tetragonal K₂CdSnS₄ (space group #121) | PET-OMat-S (machine-learned potential) | unit cell volume (16 atoms): 431.0 Å³ | volume per atom: 26.94 Å³
trigonal Hf₂TaPtS₈ (space group #156) | vdW-DF2 | unit cell volume (12 atoms): 276.2 Å³
cubic Pd₇Te (space group #225) | vdW-DF3-opt1 | unit cell volume (32 atoms): 500.3 Å³
Ta2Nb5 (space group I4/mmm) | r2SCAN+D3(BJ)-ATM | unit cell volume (14 atoms): 249.9 Å³
tetragonal Ni₅Pt₃ (space group #123) | DFT-r2SCAN | cell volume V (8 atoms): 100.0 Å³
orthorhombic W₂Co (space group #69) | optB86b-vdW | unit-cell volume: 167.8 Å³ | number of atoms in the cell: 12 | volume per atom: 13.98 Å³
tetragonal TiMo₈ (space group #139) | DFT-r2SCAN | cell volume V: 281.3 Å³ | number of atoms in the cell: 18 | volume per atom: 15.63 Å³
monoclinic TaW₂ (space group #11) | r2SCAN+rVV10 | cell volume: 98.16 Å³ | number of formula units Z: 2
TaRhRuCu (space group F-43m) | AM05 | unit-cell volume: 222.8 Å³ | number of formula units Z: 4
rhombohedral CaTh(BO₃)₂ (space group #148) | DFT-r2SCAN | volume of the conventional unit cell (hexagonal axes, 30 atoms): 382.8 Å³ | volume per atom: 12.76 Å³
CuAu3Ag2In4Sn2 (space group Fmm2) | DFT-HSE06 | volume of the conventional unit cell: 1084 Å³ | number of formula units Z: 4
rhombohedral NaYO₂ (space group #166) | DFT-PBEsol | volume of the unit cell (hexagonal axes): 164.8 Å³ | number of formula units Z: 3 | volume per atom: 13.73 Å³
YScB2O6 (space group R-3) | PET-OMat-S (machine-learned potential) | cell volume V (hexagonal axes): 334.8 Å³ | number of atoms in the cell: 30 | volume per atom: 11.16 Å³
orthorhombic PdAl₃ (space group #62) | DFT-r2SCAN | unit cell volume: 259.5 Å³ | number of atoms in the cell: 16
monoclinic C₁₀H₁₄FN₅O₅ (space group #4) | r2SCAN+rVV10 | volume of the unit cell (70 atoms): 606.2 Å³ | volume per atom: 8.660 Å³
tetragonal MgAg₂SiTe₄ (space group #82) | SevenNet-0 (machine-learned potential) | unit cell volume (16 atoms): 513.4 Å³
hcp Cd | DFT (LDA) | unit-cell volume (2 atoms): 40.60 Å³
orthorhombic NbTa (space group #65) | DFT-PBEsol | unit cell volume (4 atoms): 70.39 Å³
cubic Al₄LaY (space group #216) | mBEEF | conventional cell volume (24 atoms): 506.8 Å³ | volume per atom: 21.12 Å³
orthorhombic CaCrO₄ (space group #74) | PET-OMAD-S (machine-learned potential) | cell volume (Z = 4): 330.3 Å³ | volume per atom: 13.76 Å³
HfTiGa4Al6 (space group I-42m) | PET-OMAD-S (machine-learned potential) | volume of the unit cell: 407.8 Å³ | number of formula units Z: 2
wurtzite MgSe (space group #186) | PET-OMat-S (machine-learned potential) | unit cell volume: 107.8 Å³ | number of atoms in the cell: 4
cubic Ba₂AgSb (space group #225) | DFT (LDA) | unit cell volume (Z = 4): 521.5 Å³
chalcopyrite AgAlTe₂ | r2SCAN+rVV10 | unit-cell volume: 483.8 Å³ | number of atoms in the cell: 16
rhombohedral CsSc₂ZrAsTe₃ (space group #160) | DFT-r2SCAN | unit cell volume (hexagonal axes, Z = 3): 685.0 Å³
Fe2NiPd (space group P4/mmm) | DFT-r2SCAN | volume of the conventional unit cell: 49.84 Å³ | number of atoms in the cell: 4 | volume per atom: 12.46 Å³
hexagonal Hf₅ZnSb₃ (space group #193) | DFT-r2SCAN | cell volume V (Z = 2): 363.8 Å³
orthorhombic DyNiGa (space group #62) | DFT-r2SCAN | volume of the unit cell: 211.0 Å³ | number of atoms in the cell: 12 | volume per atom: 17.58 Å³
orthorhombic Ag₅In₃Sn₄ (space group #25) | DFT-PBEsol | conventional cell volume (12 atoms): 258.3 Å³
orthorhombic Pb₃ZrTi₂O₉ (space group #65) | DFT-PBEsol | volume of the unit cell: 384.8 Å³ | number of atoms in the cell: 30
tetragonal YPaO₄ (space group #141) | r2SCAN+rVV10 | unit cell volume: 306.2 Å³ | number of atoms in the cell: 24 | volume per atom: 12.76 Å³
AgCuGa4 (space group P4/mmm) | PET-OMAD-S (machine-learned potential) | unit cell volume: 103.8 Å³ | number of formula units Z: 1